Simulation summary

1. rhombohedral bismuth in R-3m: r2SCAN+rVV10 hyperbolic bandwidth 0.00 eV, average imaginary part of the interband relative permittivity (800–2500 nm) 69
2. double perovskite NaBa2OsO6(110) surface, terminated by 2 O, with NaBa2OsO2 beneath: DFT (r2SCAN) outward relaxation of surface O atoms relative to the slab center -0.18 Å
3. monoclinic yttrium oxysulfate (Y2O2(SO4)) in C2/c, (20-1) facet, terminated by 2 O, with O beneath: DFT (r2SCAN) surface energy per unit area 0.80 J/m^2
4. orthorhombic CaLu3CO3 in Pmmm: DFT (r2SCAN) smallest principal plasma frequency ħω_p 3.41 eV, plasma frequency anisotropy ωp,mid/ωp,max along the principal axes 0.94, total solar absorptance of a smooth, flat surface 56 %, visible light transmittance of a film 200 nm thick 5 %, localised surface plasmon Q factor (−ε1/ε2) for 555 nm light 0.00, optical reflectivity at a wavelength of 555 nm 13 %
5. TiS3 in P21/m: r2SCAN+D4 magnetization M 0.00 μ_B/atom
6. trigonal NiPtSn2 in P-3m1: DFT (r2SCAN) E_f -0.43 eV/atom
7. monoclinic ZnTeO4 in C2/c, absolute temperature 600 K: DFT (r2SCAN) third-order force as a percentage of the second-order force for classical thermal displacements 19, percentage share of four-phonon interactions in the scattering of heat-conducting phonons 25, 100 × κC/(κP + κC) 16
8. BaDy2S4 in Pnma: r2SCAN+rVV10 vibrational free energy at 50 K 32 meV per atom, vibrational free energy at 100 K 28 meV per atom, vibrational free energy at 200 K 9 meV per atom, vibrational free energy at 298 K -21 meV per atom, vibrational free energy at 600 K -155 meV per atom, vibrational free energy at 1000 K -392 meV per atom
9. orthorhombic Mg4AgIn2 in Cmmm: DFT (r2SCAN) average atomic basin volume of magnesium from Bader analysis 8.4 Å3, average atomic basin volume of silver from Bader analysis 42.3 Å3, average atomic basin volume of indium from Bader analysis 41.0 Å3
10. monoclinic chromium tantalate (CrTaO4) in P2/c: HSE06, on the structure from r2SCAN+U high-frequency dielectric constant ε∞ 4.98
11. orthorhombic Mg5Ag6 in Immm: DFT (r2SCAN) computed electronic band gap 0.00 eV
12. CoPt(100) [P4/mmm] grown on WC(10-10) [P-6m2]: r2SCAN+rVV10 work of separation (WoS) 3.73 J/m^2, shortest film–substrate distance 1.81 Å, work function of CoPt minus that of WC -0.930 eV
13. tetragonal La2PtAu3Zn4 in P-4m2: DFT (r2SCAN) real dielectric function ε1(633 nm) -7.6, imaginary part of the dielectric function at 633 nm 13
14. monoclinic ordered Mg0.4Zn0.6S0.8Se0.2 in Cm, neutral Zn vacancy (next to 4 S), calculated in a cell of 30 atoms: DD-r2SCANH (remark: doubtful) net spin magnetic moment per cell 2 μ_B
15. Ba4Se3S in Pmmm: hybrid DFT (HSE06) computed lowest direct bandgap 2.85 eV, computed band-gap energy (incl. SOC) 2.71 eV, computed SOC-corrected minimum direct gap 2.71 eV
16. cubic TaV2Ru(110) surface in F-43m, thickness t = 8.6 Å: DFT (r2SCAN) computed electronic band gap 0.00 eV
17. trigonal LiCu2NbS4 in P31: DFT (r2SCAN) density ρ 3.32 g/cm³, formation energy with respect to competing phases 24 meV per atom, E_coh 4.34 eV/atom
18. tetragonal La5Zn4Ge in P4/mmm: DFT (r2SCAN) interband contribution to ε2 at 0.5 eV 78, interband contribution to ε2 at 0.75 eV 40, interband contribution to ε2 at 1 eV 28, interband contribution to ε2 at 1.25 eV 35, interband contribution to ε2 at 1.5 eV 27, interband contribution to ε2 at 2 eV 22
19. rhombohedral SrCaPI in R3m, Br at the I position, 25% Br doping: GLLB-SC computed largest energy gap near the Fermi level 3.453 eV, computed ε(lowest unoccupied) − ε(highest occupied) 3.453 eV
20. orthorhombic YCo2Cu3(101) surface in Pmma: DFT (r2SCAN) surface energy per unit area 1.53 J/m^2
21. rhombohedral BTO in R3m, La at the Ba position: hybrid DFT (HSE06) (remark: further charges may be stable) emission bandwidth at 300 K for hole capture by a center of charge 0 0.67 eV
22. triclinic In2O(PO4) in P-1, holes: HSE06+SOC thermoelectric power at 600 K and a carrier density of 1e+18 cm⁻³ 759 uV/K, thermoelectric power at 600 K and a carrier density of 1e+19 cm⁻³ 560 uV/K, thermoelectric power at 600 K and a carrier density of 1e+20 cm⁻³ 362 uV/K, thermoelectric power at 600 K and a carrier density of 1e+21 cm⁻³ 166 uV/K
23. Mg6Au5Sn in Immm: DFT (r2SCAN) real dielectric function ε1(633 nm) -30, imaginary part of the dielectric function at 633 nm 12
24. hexagonal CsUS3 in P63/mmc: hybrid DFT (HSE06) computed lowest direct bandgap 1.80 eV